{"formula": "La4SnBiN", "sg": "Cmcm", "xc": "r2SCAN+rVV10", "N 2p projected DOS at the Fermi level (states/eV per N atom)": 0.073}
{"formula": "ZnTaF6", "sg": "P312", "xc": "MACE-MPA-0 (machine-learned potential)", "remark": "without LO-TO splitting", "highest phonon wavenumber at q = 0 (without LO–TO splitting) [cm-1]": 417}
{"formula": "Cs2K2CdAs2", "sg": "R-3m", "xc": "r2SCAN+rVV10", "abs(CQ) for As [MHz]": 76.1, "highest As NQR frequency [MHz]": 38.1}
{"formula": "Cs4LaCe3Se8", "sg": "R-3m", "xc": "r2SCAN+rVV10", "magnetization M [μB/atom]": 0.1}
{"formula": "CrRh2Te4", "sg": "C2/m", "case": "(100) surface, ending in half a plane of Cr over 2 Te", "xc": "r²SCAN", "vertical relaxation of surface chromium (negative towards the centre of the slab) [Å]": -0.22}
{"formula": "V2Co4Ni3", "sg": "C2/m", "xc": "r²SCAN", "⟨q_Bader⟩(V) [e]": 1.08, "⟨q_Bader⟩(Co) [e]": -0.23, "⟨q_Bader⟩(Ni) [e]": -0.41}
{"formula": "Rb2US3", "sg": "C2/m", "xc": "r2SCAN+rVV10", "size of the spin moment per uranium atom with spin-orbit interaction included [μ_B]": 1.81}
{"formula": "Fm-3m KH(100)/P213 ZrOS(100) interface", "xc": "r2SCAN+rVV10", "separation work [J m-2]": 1.20, "smallest cross-interface atomic separation [Å]": 1.88, "interfacial dipole shift [eV]": -2.75}
{"formula": "YRhPdGe2", "sg": "P4/nmm", "xc": "r²SCAN", "hyperbolic bandwidth [eV]": 0.00, "average interband contribution to Im(ε) in the 800–2500 nm range": 33}
{"formula": "Cu2Al2TeSe3", "sg": "C2", "xc": "the study of doping limits (r2SCAN, against HSE06's band edges)", "n-type Fermi-level limit below EC [eV]": 1.04, "p-type Fermi-level pinning energy above the valence-band maximum [eV]": 0.02}
{"formula": "Rb2SnTeS5", "sg": "Cmc21", "xc": "r2SCAN+rVV10", "volume [A^3/atom]": 29}
{"formula": "Bi4As2S3", "sg": "P-3m1", "case": "holes", "xc": "r2SCAN + spin-orbit coupling", "remark": "The undoped crystal's own electrons and holes change the coefficient by 10 μV/K or more up to 10¹⁹ per cm³ at 300 K, up to 10²⁰ at 600 K and up to 10²⁰ at 900 K, and the second set's often at heavier doping and lower temperature too. Those values hang on the gap, and on giving electrons and holes the same relaxation time. r2SCAN usually makes a gap too narrow. HSE06 gives these bands a gap of 0.10 eV", "(PF/τ)_max (300 K, abs(S) ≥ 100 μV/K) [×10¹⁰ W/(m K² s)]": 17}
{"formula": "Y3Au4Al4", "sg": "Immm", "xc": "r²SCAN", "volume [A^3/atom]": 21}
{"formula": "VTiS3Se", "sg": "P3m1", "xc": "r2SCAN+D3(BJ)", "lowest optical-branch frequency at the BZ center (negative for an imaginary mode) [cm-1]": 37.59}
{"formula": "MgPd2In2", "sg": "P4/mbm", "xc": "r²SCAN", "ε″ (interband, 3 eV)": 9.4, "ε″ (interband, 5 eV)": 6.3}
{"formula": "FeCuAlGe", "sg": "F-43m", "case": "double counting: fixed, bands: pbesol, kelvin: 600", "xc": "PBEsol+DMFT at 600 K with a fixed double counting, paramagnetic", "Eg (DMFT, paramagnetic) [eV]": 0.0, "m*/m_band (DMFT)": 2.07, "DMFT Sommerfeld coefficient Cel/T per formula unit [mJ/(mol K²)]": 16.8, "max. long-lived local moment mz (DMFT, PM phase) [μ_B]": 0.86, "highest DMFT-calculated instantaneous local moment along the quantization axis [μ_B]": 1.79}
{"formula": "SrAu2S2", "sg": "I41/amd", "case": "phosphorus replacing sulfur, optimal growth conditions for forming the defect", "xc": "r2SCAN+rVV10 with HSE06 band edges", "defect formation energy ΔHD,q (q = +2, EF = EV) [eV]": 2.99, "defect formation energy ΔHD,q (q = +1, EF = EV) [eV]": 2.65, "defect formation energy ΔHD,q (q = 0, EF = EV) [eV]": 3.15, "defect formation energy ΔHD,q (q = -1, EF = EV) [eV]": 4.12}
{"formula": "SrFeSbO5", "sg": "C2/c", "xc": "r2SCAN+U", "size of the spin moment per iron atom with spin-orbit interaction included [μ_B]": 3.78}
{"formula": "elpasolite Cs2KCuF6", "case": "(111) plane strained biaxially by -2.4%", "xc": "PBEsol+U+SOC", "magnetization M [μB/atom]": 0.2}
{"formula": "Zr5Ta", "sg": "P-62m", "xc": "DFT-LDA", "volume [A^3/atom]": 21}
{"formula": "1:2 ordered perovskite Ba3CoNb2O9", "xc": "r2SCAN+U", "electric field gradient Vzz at Co [×10²¹ V/m²]": 10.0, "quadrupole asymmetry parameter for cobalt": 0.00, "abs(CQ) for Co [MHz]": 102, "highest Co NQR frequency [MHz]": 21.8, "electric field gradient Vzz at Nb [×10²¹ V/m²]": 0.79, "quadrupole asymmetry parameter for niobium": 0.01}
{"formula": "Mg2Cd4SeSTe4", "sg": "Cm", "xc": "GGA-PBEsol", "volume [A^3/atom]": 31}
{"formula": "Cs2TcBr2Cl4", "sg": "C2/m", "xc": "r2SCAN+rVV10", "ΔEf [eV per atom]": -1.6}
{"formula": "Ti2MoAl", "sg": "P4/mmm", "xc": "GGA-PBEsol", "volume [A^3/atom]": 16}